Computed values

According to r2SCAN+U, LaMnHfO5 [C2] has a cell volume (32 atoms) of 394.2 Å³.
At the PBE level, Pb2Si [Fm-3m] shows a volume of the unit cell (12 atoms) of 367.1 Å³.
According to r2SCAN+U+rVV10, RbMnAuCl6 [C2] has a unit cell volume of 531.5 Å³ and a number of atoms in the cell of 18.
According to PET-OMAD-S (machine-learned potential), Pb2Cd2SnSe5 [R3m] has a unit-cell volume (hexagonal axes) of 763.2 Å³, a number of atoms in the cell of 30 and a volume per atom of 25.44 Å³.